Computed values

Compound	Space group	Functional	Result
BaSeI	Immm, #71	HSE06	computed smallest direct gap 3.159 eV
PbCl2-type thorium disulfide	-	r2SCAN	vibrational free energy (50 K) 34 meV/atom; vibrational free energy (100 K) 30 meV/atom; vibrational free energy (200 K) 12 meV/atom; vibrational free energy (298 K) -17 meV/atom; vibrational free energy (600 K) -148 meV/atom; vibrational free energy (1000 K) -380 meV/atom